Q: What does r²SCAN give for hexagonal Cu4PdLa (space group #187)?
A: The colour parameter L* is 77, the color coordinate a* is 2 and the CIELAB chroma is 3.

Q: What does r²SCAN give for CaYAuZn (space group P4mm)?
A: The N_3d(EF) of Ca in states/(eV·Ca atom) is 0.50, the N_4d(EF) of Y in states/(eV·Y atom) is 0.80, the N_5d(EF) of Au in states/(eV·Au atom) is 0.057 and the N_3d(EF) of Zn in states/(eV·Zn atom) is 0.009.